Crystal	Space group	Theory	Distance to the next valence band [eV]
NH4PH2S2	#67	r2SCAN+rVV10	0.07